Simulation summary

At the DFT (PBEsol) level, BeAu2Br4 (No. 121) shows a unit cell volume of 384.4 Å³, a number of formula units Z of 2 and a volume per atom of 27.46 Å³.

According to r2SCAN meta-GGA, thoreaulite (SnTa2O6) has a unit cell volume of 467.6 Å³ and a number of atoms in the cell of 36.

At the r2SCAN meta-GGA level, TlMn4S8 (No. 166) shows a conventional cell volume (hexagonal axes, 39 atoms) of 923.5 Å³.

According to r2SCAN meta-GGA, HfZr4Ge3 (No. 140) has a unit cell volume of 623.4 Å³ and a number of formula units Z of 4.

According to DFT (PBEsol), YPd2Au8 (No. 12) has a unit cell volume (Z = 2) of 379.0 Å³ and a volume per atom of 17.23 Å³.

According to r2SCAN meta-GGA, MgCu4Bi (No. 216) has a cell volume V (Z = 4) of 366.7 Å³ and a volume per atom of 15.28 Å³.

According to r2SCAN meta-GGA, Ni5GaAs (No. 123) has a cell volume of 83.32 Å³ and a number of atoms in the cell of 7.

At the MEAM (force field) level, MnCo (No. 123) shows a volume of the conventional unit cell (2 atoms) of 22.86 Å³.